First-principles data

- beta-TaNO (P21/c), at 5 GPa: PBEsol me* 0.75 m₀
- In2CaS4 (R3m): r2SCAN+D3(BJ) calculated band gap 1.33 eV [expt.: In2CaS4 (Fd-3m): optical gap 2.03 eV (powder, direct, hydrothermal microspheres, UV-Vis DRS Tauc plot)]
- Ba2ZrS4 (I4/mmm): r2SCAN+rVV10 (remark: has imaginary modes) lowest phonon frequency ω_min (imaginary shown as negative) -28 1/cm, frequency of the highest phonon mode 467 1/cm, highest Γ-point LO phonon wavenumber 439 1/cm
- Sc8C4O (R-3m): r2SCAN N(EF) 0.30 per eV per atom
- Zn5Au5Ca2(012) surface (Pmmm): r2SCAN γ_surf 0.95 J m⁻²
- AgSO3F (P2_1), conduction-band electrons: r2SCAN + spin-orbit coupling S at carrier concentration 1e+18 cm⁻³ and T = 900 K -556 uV/K, S at carrier concentration 1e+19 cm⁻³ and T = 900 K -360 uV/K, S at carrier concentration 1e+20 cm⁻³ and T = 900 K -174 uV/K
- Eu2SeBr2 (P-3m1): r2SCAN+rVV10 E_above_hull 44 meV per atom, E_coh per atom 4.39 eV per atom, mass density 5.61 g/cm^3
- NiGa/InAlP2 (001) Schottky junction: r2SCAN with HSE06 band edges (remark: this method failed a lab check: a barrier's change between two contacts on one III–V crystal; this method failed a lab check: a barrier's change between two nitrides or other such compounds on Si or Ge) electron Schottky barrier 1.22 eV, hole Schottky barrier 1.01 eV
- Ga2SbAs (I-42d): r2SCAN + spin-orbit coupling (remark: The undoped crystal's own electrons and holes change the coefficient by 10 μV/K or more up to 10¹⁸ per cm³ at 900 K, and the second set's often at heavier doping and lower temperature too. Those values hang on the gap, and on giving electrons and holes the same relaxation time. r2SCAN usually makes a gap too narrow. HSE06 gives these bands a gap of 0.97 eV) Sa (undoped, 300 K) -744 uV/K, Sa (undoped, 600 K) -374 uV/K, Sa (undoped, 900 K) -283 uV/K, Seebeck tensor component Scc at room temperature without doping -733 uV/K, Seebeck tensor component Scc at 600 K without doping -371 uV/K, Seebeck tensor component Scc at 900 K without doping -274 uV/K
- Zn3In2O6 (P1): r2SCAN G 45.6 GPa, E 124 GPa, transverse contraction ratio 0.36, mass density 6.26 g/cm^3, bulk modulus 144 GPa, universal elastic anisotropy (AU) 0.15
- Ba4Sb2O (P2_1/m): r2SCAN+rVV10 mean atoms-in-molecules (AIM) basin volume for Ba 31.5 Å³, mean atoms-in-molecules (AIM) basin volume for Sb 60.2 Å³, mean atoms-in-molecules (AIM) basin volume for O 17.0 Å³
- NiFeCr (I4mm): r2SCAN real relative permittivity (n² − k²) at 633 nm -0.63, imaginary part of the dielectric function at 633 nm 31
- Zr2CoNiSb2 (I-42d): PBEsol+DMFT largest persistent d-electron local moment in the paramagnet 0.077 μ_B, maximum equal-time d-shell moment 1.357 μ_B, QP mass enhancement 1.080
- CuSe6Cl2 (P-1): r2SCAN+rVV10 largest local spin moment inside an integration sphere 0.43 μ_B
- AgHf3N (Cmcm): r2SCAN reflectance at a wavelength of 450 nm 46 %, reflectance at a wavelength of 550 nm 54 %, reflectance at a wavelength of 633 nm 50 %, reflectance at a wavelength of 650 nm 50 %
- AlSc2Y3N6 (C2/m): HISS (remark: doubtful) me* 0.30 m₀